Calculated properties

We ran r²SCAN+rVV10 on Rb2K2Nb4V2O17 (P-3m1) and found that its total magnetic moment is 0.00 μB/formula unit. We ran PBEsol on GdAl2Si2 (P-3m1) and found that its total magnetic moment is 7.02 μB/formula unit. When SmIr3B (Pm-3m) is calculated with PBEsol+SOC (remark: another spin order may be lower), the total magnetic moment is 5.02 μB/formula unit. When L12 FePd3 is calculated with r²SCAN, the total magnetic moment is 4.45 μB/formula unit. We ran r²SCAN on Pt5Zn2Ge (Pbam) and found that its total magnetic moment is 0.00 μB/formula unit. We ran PBEsol on NaTiTaS4 (P2/m) and found that its total magnetic moment is 0.00 μB/formula unit. We ran r²SCAN+rVV10 on RbAuTe (Pmma) and found that its total magnetic moment is 0.00 μB/formula unit. We ran r²SCAN+U+rVV10 on FeOF3 (P-1) and found that its total magnetic moment is 0.00 μB/formula unit. We ran r²SCAN+rVV10 on CaNbOCl5 (P1) and found that its total magnetic moment is 0.00 μB/formula unit. We ran PBEsol+SOC on Sr2Cr3As2O2 (I-4m2) (remark: another spin order may be lower) and found that its total magnetic moment is 3.25 μB/formula unit. When zircon-type ErVO4 is calculated with r²SCAN (remark: 4f moments left out), the total magnetic moment is 0.00 μB/formula unit. We ran r²SCAN+rVV10 on Cu2MoO4 (C2/c) and found that its total magnetic moment is 0.00 μB/formula unit. We ran r²SCAN on Sr2CoAlO5 (Cc) and found that its total magnetic moment is 0.00 μB/formula unit. We ran PBE on W6Mn11B5 (C2/m) (remark: another spin order may be lower) and found that its total magnetic moment is 0.81 μB/formula unit. We ran r²SCAN+U on NaMn3SbO6 (C2) (remark: the magnetic order is undecided) and found that its total magnetic moment is 5.00 μB/formula unit. We ran LDA on Fe2CoPd (P4/mmm) (remark: another spin order may be lower) and found that its total magnetic moment is 7.49 μB/formula unit. We ran HSEsol on Rb2AgSbCl6 (Fm-3m) and found that its total magnetic moment is 0.00 μB/formula unit. When AuSbP2F12 (Cmce) is calculated with HSE06+D3, the total magnetic moment is 0.00 μB/formula unit. When InAl7Ta16O48 (Fmmm) is calculated with r²SCAN, the total magnetic moment is 0.00 μB/formula unit. When TlTiSbO6 (P312) is calculated with HSE06, the total magnetic moment is 0.00 μB/formula unit. When Fe4Ir2GaGe (P-4m2) is calculated with r²SCAN, the total magnetic moment is 11.22 μB/formula unit. When CaMn2N2 (P-3m1) is calculated with r²SCAN, the total magnetic moment is 0.00 μB/formula unit. We ran r²SCAN on Sn2OF5 (C2/m) and found that its total magnetic moment is 0.00 μB/formula unit. We ran r²SCAN+rVV10 on PaBiSb (P4/nmm) and found that its total magnetic moment is 0.00 μB/formula unit. We ran r²SCAN+U+rVV10 on NaFe2Br6 (C2) and found that its total magnetic moment is 0.00 μB/formula unit. We ran r²SCAN on InAl7N8 (Cm) and found that its total magnetic moment is 0.00 μB/formula unit. We ran LDA on TaCo5 (Cmmm) and found that its total magnetic moment is 4.44 μB/formula unit. When LiAlTe2 (I-42d) is calculated with r²SCAN+rVV10, the total magnetic moment is 0.00 μB/formula unit. When KMoOsO6 (P312) is calculated with PBEsol (remark: doubtful: two programs disagree under PBEsol; another spin order may be lower), the total magnetic moment is 1.33 μB/formula unit. We ran HSE12s on Ru3Ga (Fm-3m) (remark: another spin order may be lower) and found that its total magnetic moment is 3.04 μB/formula unit. When ThIF3 (P-6m2) is calculated with r²SCAN, the total magnetic moment is 0.00 μB/formula unit. When Sr5Ga6O14 (P21/c) is calculated with r²SCAN, the total magnetic moment is 0.00 μB/formula unit.